Computed values

Calculations on MgZnSnO₄ (Imma) with rigid-ion Morse (force field) yield a unit cell volume (28 atoms) of 319.7 Å³.

Calculations on In₂GaAlSb₄ (R3m) with DFT-HSE06 yield a unit cell volume (hexagonal axes) of 769.0 Å³ and a number of formula units Z of 3.

Calculations on HfTi₂SiC₄ (P3m1) with DFT-PBEsol yield a unit cell volume of 102.3 Å³ and a number of formula units Z of 1.

Calculations on Cs6Cr5S8 (Cm) with DFT-r2SCAN yield a unit cell volume (Z = 2) of 1216 Å³ and a volume per atom of 31.99 Å³.

Calculations on MgCdHg₂S₄ (R3m) with DFT-HSE06 yield a unit cell volume (hexagonal axes) of 601.8 Å³ and a number of formula units Z of 3.

With DFT-PBEsol, we obtain for NiCu₃Al₄ (P4/mmm) a unit cell volume of 100.4 Å³ and a number of atoms in the cell of 8.

Calculations on Ni₃Pt₅Si₄ (I4̄2m) with DFT-PBEsol yield a unit cell volume of 339.5 Å³ and a number of atoms in the cell of 24.

With optB88-vdW, we obtain for CaLiZrIn (F4̄3m) a unit cell volume (Z = 4) of 385.4 Å³.

With DFT-r2SCAN, we obtain for CsTi2BiTe (I4mm) a unit cell volume (Z = 2) of 329.6 Å³.

With DFT-r2SCAN, we obtain for PrCo2P2 (I4/mmm) a unit cell volume (10 atoms) of 154.2 Å³ and a volume per atom of 15.42 Å³.

Calculations on Nb₆NiPt (Pm3̄) with SevenNet-l3i5 (machine-learned potential) yield a unit cell volume (8 atoms) of 137.4 Å³ and a volume per atom of 17.17 Å³.

Calculations on In2AlAs3 (P3m1) with DFT-r2SCAN yield a unit cell volume (Z = 1) of 159.1 Å³ and a volume per atom of 26.52 Å³.

With DFT-r2SCAN, we obtain for Pb₄S₃O₅ (P1) a unit cell volume of 215.9 Å³ and a number of atoms in the cell of 12.

Calculations on La₂Cu₃AgGa₄ (P4̄m2) with DFT-r2SCAN yield a unit cell volume (10 atoms) of 189.9 Å³ and a volume per atom of 18.99 Å³.

Calculations on ordered Cd₀.₅Hg₀.₅S (P4̄m2) with r²SCAN+D4 yield a unit cell volume (4 atoms) of 102.1 Å³.

Calculations on Mo3RuPt2Si3 (P3m1) with PET-OMat-S (machine-learned potential) yield a unit cell volume of 151.9 Å³ and a number of formula units Z of 1.